Calculated properties

Task: estimate the r2SCAN+rVV10 with HSE06 band edges result for Co on the Mg site in Zn2CdMg2Te5 in I-4m2, #119.
Answer: acceptor level (0/−1) above E_v 1.70 eV and acceptor level (0/−1) below E_c 0.62 eV

Task: estimate the PBEsol+DMFT result for TiY2CaP4 in P2/m, #10.
Answer: largest long-lived d-shell local moment in the paramagnetic state 0.059 μB, maximum short-time (τ = 0) d-shell moment 1.509 μB and quasiparticle mass renormalization 1.056

Q: What does r2SCAN+rVV10 with HSE06 band edges give for the cubic YRh2(100)/orthorhombic CaSnO3(100) interface (remark: this method failed a lab check: a barrier's change between two metals on one substrate)?
A: The electron Schottky barrier is 0.76 eV and the hole Schottky barrier is 3.45 eV.

Q: What does HSE give for Ir6Sr4O19 in I23, #197?
A: The conduction-band density-of-states effective mass is 0.86 m_0, the effective density of states in the conduction band at 300 K is 2e+19 cm^-3, the valence-band hole effective mass is 2.8 m_0, the density-of-states mass m_d* for holes is 8.4 m_0 and the effective density of states in the valence band at 300 K is 6.1e+20 cm^-3.

Task: estimate the r2SCAN+rVV10 result for Cd2Sr2KSb3 in Pnma, #62.
Answer: energy above the convex hull 0.0 meV atom⁻¹, cohesive energy (E_coh) 2.84 eV/atom, ρ_calc 5.31 g/cm³ and formation energy per atom including spin-orbit coupling -0.860 eV/atom

Q: What does HSE06 with spin–orbit coupling give for positive charge carriers (holes) in ZnMgSe2 in P-4m2, #115?
A: The largest ratio of power factor to scattering time at 300 K is 8.2 ×10¹⁰ W/(m K² s), the largest ratio of power factor to scattering time at 600 K is 27 ×10¹⁰ W/(m K² s) and the largest ratio of power factor to scattering time at 900 K is 53 ×10¹⁰ W/(m K² s).

Task: estimate the GGA-PBEsol result for Al6N2P2SbAs in P1, #1 (remark: doubtful: it relaxed to a cell whose proportions differ from the given one's by over 8%).
Answer: volume 17.7 Å³ per atom

Task: estimate the optPBE-vdW result for In3AlP2As2 in Amm2 (+1.5% uniaxial strain along [001]).
Answer: frequency of the lowest Γ-point optical mode (negative values denote imaginary frequencies) 44.86 cm⁻¹